| formula | symmetry | case | theory | result | experimental value |
|---|---|---|---|---|---|
| thallium nitrite (TlNO$_2$) | #152 | - | DFT-PBEsol | net magnetic moment 0.00 μB per atom | - |
| NiSn(010) slab | #62 | t$_{film}$ = 9.5 Å | DFT (LDA) | density of states within about 0.2 eV of the Fermi level 0.531 states/eV per atom | - |
| TiPdSi | Pnma | - | DFT-r2SCAN | volume 14.7 Å³ per atom | - |
| ilmenite-type magnesium metasilicate | - | - | DFT-PBEsol | shear modulus (Hill average) 125.8 GPa; Young's modulus (Hill average) 312.5 GPa; elastic constant C11 438.4 GPa; elastic constant C12 147.2 GPa; elastic constant C13 80.21 GPa; elastic constant C33 352.1 GPa | shear modulus 132 GPa (ilmenite structure, 298 K, isotropic average), C11 472 GPa (ilmenite structure, 298 K), C12 168 GPa (ilmenite, single crystal), C13 70 GPa (ilmenite structure, 298 K), C33 382 GPa (ilmenite, single crystal); MgSiO3 (phase not stated): Young's modulus 90 GPa (ceramic) |
| GaLi$_2$Rh | #216 | - | DFT-PBEsol | phonon-limited resistivity at 300 K along the best direction 7.90 μΩ cm; ratio of the highest to the lowest resistivity by direction 1.00; resistivity at 300 K of a square wire 8 nm wide 21.7 μΩ cm | - |
| CdF$_4$Li$_2$ | #65 | - | r2SCAN, of the electrons alone, at long wavelengths | refractive index 1.460; birefringence 0.026 | - |
| NiRuSi$_2$Zr | #119 | - | AM05 | density of states within about 0.2 eV of the Fermi level 0.473 states/eV per atom | - |
| AlB | Cmcm | - | DFT-r2SCAN | formation energy 0.14 eV per atom | - |